Calculated properties

La2Al3Ge (Pmm2) | r2SCAN | bulk modulus B 70 GPa
Na7Al3O8 (P-1) | r2SCAN | bulk modulus B 68 GPa
Y4HfIr5 (P4/mmm) | r2SCAN | bulk modulus B 151 GPa
Ca4Nb2O9 (P21/c) | r2SCAN | bulk modulus B 130 GPa